Simulation summary

With HSE, we obtain for MgCN2 (space group R-3m) a cell volume V (hexagonal axes) of 130.6 Å³ and a number of atoms in the cell of 12.
With PET-OMat-S (machine-learned potential), we obtain for AlBN2 (space group P3m1) a cell volume (8 atoms) of 66.49 Å³ and a volume per atom of 8.311 Å³.
Calculations on La2Pt2Sb (space group P4/mbm) with r²SCAN yield a cell volume V of 247.8 Å³, a number of atoms in the cell of 10 and a volume per atom of 24.78 Å³.
With BEEF-vdW, we obtain for TiNiCo5 (space group P4/mmm) a unit cell volume (Z = 1) of 87.87 Å³ and a volume per atom of 12.55 Å³.
Calculations on SrHgPBr (space group Pmm2) with r²SCAN yield a volume of the conventional unit cell (Z = 1) of 123.5 Å³.
With GGA-PBEsol, we obtain for CsLiZnO2 (space group I-4m2) a unit cell volume of 148.4 Å³ and a number of formula units Z of 2.
With r²SCAN, we obtain for SnGe3 (space group P3m1) a conventional cell volume of 103.2 Å³ and a number of formula units Z of 1.
With r2SCAN+SOC, we obtain for Mg2AuIn (space group Fm-3m) a cell volume of 311.6 Å³ and a number of formula units Z of 4.
Calculations on Bi2O3 (space group Fdd2) with DFT-LDA yield a volume of the unit cell of 924.9 Å³ and a number of formula units Z of 8.
With GGA-PBEsol, we obtain for BaSrHf2O6 (space group P4/mmm) a volume of the unit cell of 139.9 Å³ and a number of formula units Z of 1.
Calculations on TiO2 (space group C2/c) with GGA-PBE yield a conventional cell volume (48 atoms) of 788.4 Å³.
Calculations on MnFe8 (space group R-3) with r²SCAN yield a volume of the unit cell (hexagonal axes, Z = 3) of 327.0 Å³ and a volume per atom of 12.11 Å³.
Calculations on TaGe2 (space group I4/mmm) with r²SCAN yield a volume of the unit cell (6 atoms) of 96.54 Å³.
With WC, we obtain for wolframite-type InVO4 (space group P2/c) a unit cell volume of 133.0 Å³ and a number of atoms in the cell of 12.
Calculations on Cu3TaTe2Se2 (space group Cmm2) with r2SCAN+rVV10 yield a unit cell volume (16 atoms) of 382.7 Å³ and a volume per atom of 23.92 Å³.
Calculations on NbW2C2 (space group R-3m) with r2SCAN+SOC yield a unit cell volume (hexagonal axes) of 179.4 Å³ and a number of atoms in the cell of 15.
With MS2, we obtain for rock-salt KCl a volume of the conventional unit cell of 249.0 Å³ and a number of atoms in the cell of 8.
With r²SCAN, we obtain for Ga3Al3P4Sb2 (space group Pmm2) a unit cell volume of 275.9 Å³, a number of formula units Z of 1 and a volume per atom of 22.99 Å³.
Calculations on TiMo2Ru (space group Immm) with SOGGA yield a volume of the conventional unit cell (8 atoms) of 117.5 Å³.
With r²SCAN, we obtain for La4HfIr3O14 (space group R-3m) a volume of the unit cell (hexagonal axes, Z = 3) of 886.4 Å³.
Calculations on MnPd2Pt (space group P4/mmm) with MACE-MPA-0 (machine-learned potential) yield a conventional cell volume (Z = 1) of 61.15 Å³ and a volume per atom of 15.29 Å³.
Calculations on MgGeO3 ilmenite with PET-OMAD-S (machine-learned potential) yield a volume of the unit cell (hexagonal axes) of 293.7 Å³ and a number of formula units Z of 6.
Calculations on Mg2Zn3SSe4 (space group R3m) with PET-OMat-S (machine-learned potential) yield a cell volume V (hexagonal axes) of 725.7 Å³, a number of formula units Z of 3 and a volume per atom of 24.19 Å³.
With GGA-PBEsol, we obtain for hcp Hf (space group P63/mmc) a conventional cell volume (2 atoms) of 43.06 Å³.